crystal, symmetry, system, method, mean phonon thermal conductivity κph at 300 K from the Peierls-Boltzmann equation with a learned interatomic potential [W/mK], "lattice contribution to the thermal conductivity at 300 K, maximum over all directions (Boltzmann transport, machine-learnt potential) [W/mK]", Boltzmann-transport lattice thermal conductivity κl along the poorest-conducting direction at 300 K from a machine-learned force field [W/mK], "lattice thermal conductivity anisotropy ratio κ_max/κ_min at 300 K (BTE, machine-learned potential)", "average isotopically pure lattice thermal conductivity at 300 K (BTE, machine-learning potential) [W/mK]", "mean relative phonon linewidth at 300 K (BTE, machine-learning potential) [%]"
ordered TiPtSn0.5Si0.5, I-42d, temperature: 300, "Boltzmann equation in PET-OMat, on a structure that the potential relaxed and DFT didn't", 14.44, 14.84, 13.64, 1.09, 14.73, 0.51
NaInSb3As, Pnma, temperature: 300, "Boltzmann equation in PET-MAD, on a structure that the potential relaxed and DFT didn't", 0.97, 1.78, 0.51, 3.49, 0.97, 3.45
zinc indium tin phosphide (ZnIn2SnP4), I-4, temperature: 300, "Boltzmann equation in PET-MAD, on a structure that the potential relaxed and DFT didn't", 36.70, 37.50, 35.08, 1.07, 39.00, 0.36
ordered Sn3As3.5P0.5, C2, temperature: 300, "Boltzmann equation in PET-MAD, on a structure that the potential relaxed and DFT didn't", 8.07, 8.65, 7.44, 1.16, 8.31, 0.50
ScOH, F-43m, temperature: 300, "Boltzmann equation in PET-MAD, on a structure that the potential relaxed and DFT didn't", 21.26, 21.26, 21.26, 1.00, 21.28, 1.26
CdCu3FeGaO12Ta2, P-1, temperature: 300, "Boltzmann equation in PET-OMat, on a structure that the potential relaxed and DFT didn't", 2.34, 2.60, 2.18, 1.19, 2.35, 3.99
AsK2LiO4, Pbca, temperature: 300, "Boltzmann equation in PET-MAD, on a structure that the potential relaxed and DFT didn't", 0.67, 0.69, 0.65, 1.05, 0.68, 7.70